r2SCANh run on TaVO5 (Pnma, orthorhombic) finished: cell volume V (Z = 4) = 456.7 Å³, volume per atom = 16.31 Å³
PET-OMAD-S (machine-learned potential) run on Ag4CdN2 (R-3m, rhombohedral) finished: cell volume V (hexagonal axes, Z = 3) = 340.6 Å³, volume per atom = 16.22 Å³